W2RuAg (P4/mmm) | PET-OMat-S (machine-learned potential) | bulk modulus: 246 GPa
Zn0.875Cd0.125Se–ZnS0.4375Te0.5625 heterointerface on Zn0.875Cd0.125Se(001) | HSE06 + spin-orbit coupling | electron barrier from the first layer into the second: 0.465 eV | hole barrier from the first layer into the second: -0.601 eV | calculated first layer's gap: 2.141 eV | calculated second layer's gap: 2.005 eV
indium(I) fluoride (InF) (No. 129) | r2SCAN+rVV10 | volume: 18 Å³/atom
La2Ni3GaSn4 (P-4m2) | r2SCAN | calculated band gap: 0.0 eV
AlGePt6 (No. 121) | rev-vdW-DF2 | density of states within about 0.2 eV of the Fermi level: 0.508 states/eV per atom
potassium enneahydridorhenate (K2ReH9) (No. 189), r2SCAN-optimized structure | PBE0 | calculated band gap: 7.2 eV
Br4Hg2InTl (No. 1) | r2SCAN + spin-orbit coupling | valence spin splitting: 6 meV | valence spin splitting coefficient α: 0.12 eV Å | conduction spin splitting: 72 meV
MgSrZn17 (No. 160) | r2SCAN | field gradient Vzz (Sr): 0.79 ×10²¹ V/m² | field gradient's asymmetry (Sr): 0.00 | quadrupole coupling size (Sr): 5.83 MHz | highest NQR line (Sr): 0.971 MHz | field gradient Vzz (Mg): 0.18 ×10²¹ V/m² | field gradient's asymmetry (Mg): 0.00
CaO10V4 (No. 25) | r2SCAN+U | mean field temperature: 91 K | Curie Weiss temperature: -97 K | magnon bandwidth: 39 meV | fastest magnon speed: 13 km/s
KMgMnBr6 (P-31c) | r2SCAN+U+rVV10 | nearest neighbours (Mn–Br): 2.59 Å | nearest neighbours (Mg–Br): 2.65 Å | nearest neighbours (K–Br): 3.22 Å
C16H11Cl4CsO6 (No. 2) | r2SCAN+rVV10 | shear modulus: 4.8 GPa | Young's modulus: 12.8 GPa | Poisson ratio: 0.32 | density: 1.97 g/cm³ | hydrostatic bulk modulus: 10.8 GPa | universal anisotropy index: 3.4
Li4RuTcO6 (C2) | r2SCAN | rms displacement at 298 K (Li, a): 0.143 Å | rms displacement at 298 K (Li, b): 0.108 Å | rms displacement at 298 K (Li, c): 0.137 Å | rms displacement at 298 K (Ru, a): 0.056 Å | rms displacement at 298 K (Ru, b): 0.054 Å | rms displacement at 298 K (Ru, c): 0.061 Å